DFT results

1. SmCoC2 in Amm2, no. 38: r²SCAN electron-phonon coupling strength 0.25, partial λ of the lowest three phonon branches relative to λ_tot 23 %, critical temperature for superconductivity with the 4f electrons treated as nonmagnetic 0.00 K, anisotropic superconducting Tc neglecting 4f magnetic moments 0.00 K, Sommerfeld constant γ including the electron-phonon factor (1 + λ) 3.7 mJ/(K² mol of formula units), electronic density of states N(EF) for both spin directions 0.32 per eV per atom
2. PrMg in Pm-3m: r²SCAN electron-phonon coupling strength 0.55, partial λ of the lowest three phonon branches relative to λ_tot 73 %, critical temperature for superconductivity with the 4f electrons treated as nonmagnetic 1.1 K, anisotropic superconducting Tc neglecting 4f magnetic moments 1.3 K, McMillan Tc neglecting 4f magnetic moments 1.3 K, superconducting transition temperature from the Allen–Dynes equation without 4f moments 1.3 K
3. WRh3 in P63/mmc, no. 194: PBEsol with spin–orbit coupling electron-phonon coupling strength 0.37, partial λ of the lowest three phonon branches relative to λ_tot 11 %, superconducting critical temperature Tc 0.22 K, anisotropic superconducting transition temperature 0.27 K, critical temperature Tc estimated with McMillan's equation 0.24 K, Allen–Dynes Tc 0.24 K
4. Y2NiCu in Amm2, no. 38: r²SCAN electron-phonon coupling strength 0.32, partial λ of the lowest three phonon branches relative to λ_tot 41 %, superconducting critical temperature Tc 0.00 K, anisotropic superconducting transition temperature 0.00 K, Sommerfeld constant γ including the electron-phonon factor (1 + λ) 7.3 mJ/(K² mol of formula units), electronic density of states N(EF) for both spin directions 0.59 per eV per atom
5. CoGa3 in P42/mnm, no. 136: r²SCAN electron-phonon coupling strength 0.43, partial λ of the lowest three phonon branches relative to λ_tot 22 %, superconducting critical temperature Tc 0.31 K, anisotropic superconducting transition temperature 0.65 K, critical temperature Tc estimated with McMillan's equation 0.37 K, Allen–Dynes Tc 0.37 K
6. Sc2HfAl9 in P4/mmm: r²SCAN electron-phonon coupling strength 0.26, partial λ of the lowest three phonon branches relative to λ_tot 18 %, superconducting critical temperature Tc 0.00 K, anisotropic superconducting transition temperature 0.00 K, Sommerfeld constant γ including the electron-phonon factor (1 + λ) 11 mJ/(K² mol of formula units), electronic density of states N(EF) for both spin directions 0.31 per eV per atom
7. MgCuSn in F-43m: PBEsol with spin–orbit coupling electron-phonon coupling strength 0.26, partial λ of the lowest three phonon branches relative to λ_tot 45 %, superconducting critical temperature Tc 0.00 K, anisotropic superconducting transition temperature 0.00 K, Sommerfeld constant γ including the electron-phonon factor (1 + λ) 3.0 mJ/(K² mol of formula units), electronic density of states N(EF) for both spin directions 0.34 per eV per atom
8. AuCu3-type TmTl3: r²SCAN electron-phonon coupling strength 0.66, partial λ of the lowest three phonon branches relative to λ_tot 35 %, critical temperature for superconductivity with the 4f electrons treated as nonmagnetic 1.5 K, anisotropic superconducting Tc neglecting 4f magnetic moments 1.6 K, McMillan Tc neglecting 4f magnetic moments 1.7 K, superconducting transition temperature from the Allen–Dynes equation without 4f moments 1.7 K
9. Ti2Si in I4/mcm: r²SCAN electron-phonon coupling strength 0.23, partial λ of the lowest three phonon branches relative to λ_tot 23 %, superconducting critical temperature Tc 0.00 K, anisotropic superconducting transition temperature 0.00 K, Sommerfeld constant γ including the electron-phonon factor (1 + λ) 3.7 mJ/(K² mol of formula units), electronic density of states N(EF) for both spin directions 0.42 per eV per atom
10. Y2AlSi2 in Immm, no. 71: r²SCAN electron-phonon coupling strength 0.39, partial λ of the lowest three phonon branches relative to λ_tot 20 %, superconducting critical temperature Tc 0.34 K, anisotropic superconducting transition temperature 0.42 K, critical temperature Tc estimated with McMillan's equation 0.39 K, Allen–Dynes Tc 0.40 K
11. Ti4VRh3 in I4/mmm, no. 139: r²SCAN electron-phonon coupling strength 0.16, partial λ of the lowest three phonon branches relative to λ_tot 22 %, superconducting critical temperature Tc 0.00 K, anisotropic superconducting transition temperature 0.00 K, Sommerfeld constant γ including the electron-phonon factor (1 + λ) 6.9 mJ/(K² mol of formula units), electronic density of states N(EF) for both spin directions 0.32 per eV per atom